DFT results

At the r2SCAN level, InGe (P-3m1) shows a cell volume V of 108.4 Å³ and a number of formula units Z of 2.